O on P's site in MgHgSi2P4 in I-4 (in the growth that favours it most) was studied in r²SCAN with HSE06 band edges (remark: further charges may be stable), where its charge-state +1 formation energy (EF at the VB maximum) equals 1.18 eV, its charge-state 0 formation energy (EF at the VB maximum) equals 2.57 eV, its charge-state -1 formation energy (EF at the VB maximum) equals 3.85 eV, its charge-state -2 formation energy (EF at the VB maximum) equals 6.21 eV and its charge-state -3 formation energy (EF at the VB maximum) equals 8.76 eV.

Within DFT (r2SCAN), tetragonal Ba3Au in P4/mmm is found to have a λ_dip (reflectance) of 740 nm and a reflectivity at the bottom of the spectral dip of 49 %.

triclinic C26H26O8 in P-1 was studied in r²SCAN+rVV10, where its stiffness coefficient c45 equals -1.7 GPa, its stiffness coefficient c46 equals 3.0 GPa and its stiffness coefficient c56 equals 0.4 GPa.

Within DFT (r2SCAN), AgGe2AsS6 in C2/c is found to have a Vzz(Ag) of -15.3 ×10²¹ V/m², a ηQ(Ag) of 0.63, a Vzz(Ge) of 5.26 ×10²¹ V/m², a ηQ(Ge) of 0.29, an absolute value of eQV_zz/h at the germanium nucleus of 24.9 MHz and a highest pure quadrupole resonance frequency of germanium of 4.12 MHz.

Within r²SCAN+SOC, HfCrIn5 in P4/mmm is found to have a chromium orbital moment m_orb for S ∥ c of -0.033 Bohr magnetons.

orthorhombic NiZn2 in Cmcm was studied in DFT (r2SCAN), where its N(EF) equals 0.29 per eV per atom.

tetragonal NiPtTeO6 in P42nm was studied in r²SCAN+U, where its ∂Eg/∂p equals 28.2 meV/GPa, its theoretical bandgap volume deformation potential αV equals -5.99 eV, its theoretical volume deformation potential of the minimum direct band gap equals -5.99 eV, its logarithmic derivative of the magnetic moment with respect to volume equals 0.02 and its hydrostatic bulk modulus equals 212 GPa.

Within DFT (r2SCAN), tetragonal CrPt6Zn in P4/mmm is found to have a ηQ(Cr) of 0.00, a Vzz(Zn) of 0.37 ×10²¹ V/m² and a ηQ(Zn) of 0.00.

Within EAM (force field), cubic MgTiAuAg in F-43m (remark: without LO-TO splitting) is found to have an ω_max(Γ) of 287 cm^-1.

FeNiZn2 in P4/mmm was studied in DFT (r2SCAN), where its ε2 at 0.5 eV excluding the intraband (Drude) term equals 52, its ε2 at 0.75 eV excluding the intraband (Drude) term equals 38, its ε2 at 1 eV excluding the intraband (Drude) term equals 23, its ε2 at 1.25 eV excluding the intraband (Drude) term equals 19, its ε2 at 1.5 eV excluding the intraband (Drude) term equals 17 and its ε2 at 2 eV excluding the intraband (Drude) term equals 17.

Within DFT (r2SCAN), orthorhombic Pd3Cu in Imm2 is found to have a net spin moment of 0.17 μB per atom.

orthorhombic BiMg2IrO8 in Cmmm was studied in DFT (r2SCAN), where its net spin moment equals 0.00 μB per atom.